Simulation summary

Task: estimate the r2SCAN result for HfZr3Se6 (space group C2/m).
Answer: DOS at the Fermi level 0.49 per eV per atom

Task: estimate the r2SCAN result for CaZn2Al3 (space group P6/mmm).
Answer: DOS at the Fermi level 0.43 per eV per atom

Q: What does r2SCAN give for CaYRh4 (space group F-43m)?
A: The DOS at the Fermi level is 0.66 per eV per atom.

Q: What does r2SCAN give for Mg2Pt (space group Pnma)?
A: The DOS at the Fermi level is 0.30 per eV per atom.

Task: estimate the r2SCAN result for Ba8PtAg2In (space group P2/m).
Answer: DOS at the Fermi level 0.95 per eV per atom

Task: estimate the r2SCAN result for Tm2Pt (space group Pnma).
Answer: DOS at the Fermi level 0.81 per eV per atom

Q: What does r2SCAN give for SrZn4 (space group Cmcm)?
A: The DOS at the Fermi level is 0.50 per eV per atom.

Q: What does r2SCAN give for Ba3InAlSi2 (space group Imm2)?
A: The DOS at the Fermi level is 0.39 per eV per atom.

Q: What does r2SCAN+rVV10 give for Y7RuBr12 (space group R-3)?
A: The DOS at the Fermi level is 0.24 per eV per atom.

Q: What does r2SCAN give for Ca4Ag2Au5 (space group P2/m)?
A: The DOS at the Fermi level is 0.32 per eV per atom.

Task: estimate the r2SCAN+rVV10 result for CsEuAg2Te4 (space group P4mm).
Answer: DOS at the Fermi level 0.41 per eV per atom

Q: What does r2SCAN give for Co2ZnAl (space group P4/mmm)?
A: The DOS at the Fermi level is 0.54 per eV per atom.

Q: What does r2SCAN give for Ni5Pd5Pt2 (space group C2/m)?
A: The DOS at the Fermi level is 1.03 per eV per atom.

Q: What does r2SCAN give for Sc3IrPd2Sn3 (space group P-62m)?
A: The DOS at the Fermi level is 0.35 per eV per atom.

Q: What does r2SCAN give for Sr3Cu4Zn4 (space group C2/m)?
A: The DOS at the Fermi level is 0.52 per eV per atom.

Task: estimate the r2SCAN result for Sc5NbN6 (space group C2/m).
Answer: DOS at the Fermi level 0.22 per eV per atom

Q: What does r2SCAN give for Li2SrAg2Sb2 (space group R-3m)?
A: The DOS at the Fermi level is 0.078 per eV per atom.

Q: What does r2SCAN give for BaInGe (space group P63/mmc)?
A: The DOS at the Fermi level is 0.45 per eV per atom.

Task: estimate the r2SCAN result for Eu5Sn3H (space group I4/mcm).
Answer: DOS at the Fermi level 1.14 per eV per atom

Q: What does r2SCAN give for Ca3PdPt2 (space group Cmmm)?
A: The DOS at the Fermi level is 0.26 per eV per atom.

Task: estimate the r2SCAN result for Y4RuCu2Zn (space group R-3m).
Answer: DOS at the Fermi level 0.66 per eV per atom

Task: estimate the r2SCAN result for Sr2Rh4Sn3Bi (space group P-4m2).
Answer: DOS at the Fermi level 0.56 per eV per atom

Task: estimate the r2SCAN result for Ba2Ir2Sn2B (space group C2/m).
Answer: DOS at the Fermi level 0.36 per eV per atom

Task: estimate the r2SCAN result for Mg2Co2Si (space group P4/mbm).
Answer: DOS at the Fermi level 0.73 per eV per atom

Q: What does r2SCAN give for Ca4PdPt (space group P4/mmm)?
A: The DOS at the Fermi level is 0.28 per eV per atom.

Task: estimate the r2SCAN result for SrNiPdSi2 (space group I-4m2).
Answer: DOS at the Fermi level 0.57 per eV per atom

Task: estimate the r2SCAN result for La3Pd6Ag2 (space group Im-3m).
Answer: DOS at the Fermi level 0.20 per eV per atom

Q: What does r2SCAN give for RhPt3In2 (space group Pmc21)?
A: The DOS at the Fermi level is 0.58 per eV per atom.

Task: estimate the r2SCAN result for Ca2Pd2Ag (space group C2/c).
Answer: DOS at the Fermi level 0.29 per eV per atom

Q: What does r2SCAN give for Ta4NbSn (space group C2/m)?
A: The DOS at the Fermi level is 0.75 per eV per atom.

Task: estimate the r2SCAN result for Ag4ZnPd3O8 (space group C2/m).
Answer: DOS at the Fermi level 0.27 per eV per atom

Q: What does r2SCAN give for Ni2Pt6Au (space group C2/m)?
A: The DOS at the Fermi level is 0.64 per eV per atom.